DFT results

Formula	Symmetry	Case	Theory	Remark	Result
Rb$_4$VSe$_4$	P4$_2$/nmc	-	r2SCAN+rVV10	-	NN V–Se separation 2.35 angstrom; NN Rb–Se separation 3.47 angstrom
HgBeSe$_2$	I-42d	Se-on-Hg antisite defect ($\mathrm{Se_{Hg}}$)	HSE06	further charges may be stable	charge-state transition level (2+/+) referenced to the VBM 0.05 eV; charge-state transition level (2+/+) under the CBM 1.81 eV; charge-state transition level (+/0) referenced to the VBM 0.40 eV; donor ionization energy (+/0) 1.46 eV; charge-state transition level (0/2−) referenced to the VBM 1.62 eV; charge-state transition level (0/2−) under the CBM 0.24 eV